compound  symmetry  method  remark  magnetic moment [μB/formula unit]
Sc4LiCu intermetallic  Cmmm, #65  r²SCAN+SOC  another spin order may be lower  2.41